Computed values

Formula	Symmetry	Theory	Remark	Result
NiAgCu2	P2/m	DFT-LDA	-	unit-cell volume (Z = 1) 48.14 Å³
NaCaCdP	F-43m	GGA-PBEsol	-	unit-cell volume 358.6 Å³; number of formula units Z 4
Ba2SrMg2As4	C2/m	r²SCAN	-	unit-cell volume 514.7 Å³; number of formula units Z 2; volume per atom 28.59 Å³
Ga3PAs2	P3m1	PET-MAD-S 1.6 (machine-learned potential)	-	unit-cell volume 131.5 Å³; number of atoms in the cell 6
chalcopyrite CdGeAs2	I-42d	r²SCAN	-	unit-cell volume 404.9 Å³; number of formula units Z 4
Mn3ZnTe4	P-43m	r²SCAN	-	unit-cell volume (Z = 1) 251.0 Å³
CsDySb2Te5	Pnma	r²SCAN	-	unit-cell volume (Z = 4) 1363 Å³; volume per atom 37.85 Å³
CsAgMgTe2	I-4m2	r²SCAN	-	unit-cell volume 339.7 Å³; number of atoms in the cell 10
ZrVNiSi3	Amm2	MS-B86bl	-	unit-cell volume 174.3 Å³; number of formula units Z 2; volume per atom 14.53 Å³
Mn2FeNi	P2/m	r²SCAN	doubtful	unit-cell volume 52.18 Å³; number of formula units Z 1
Ba2BiF	Cmcm	r²SCAN	-	unit-cell volume (Z = 4) 566.6 Å³
Cr2TaHfC4	P2/m	MACE-MPA-0 (machine-learned potential)	not the ground state	unit-cell volume (8 atoms) 79.50 Å³; volume per atom 9.937 Å³
InGaTe3	R3c	MACE-MPA-0 (machine-learned potential)	-	unit-cell volume (hexagonal axes, Z = 6) 916.4 Å³; volume per atom 30.55 Å³
tetragonal MgF2	-	PBE+U	-	unit-cell volume 69.80 Å³; number of atoms in the cell 6
CdSnSi2O7	C2	r²SCAN	-	unit-cell volume 262.2 Å³; number of atoms in the cell 22; volume per atom 11.92 Å³
CdZnSeTe	Cc	r²SCAN	-	unit-cell volume (16 atoms) 456.2 Å³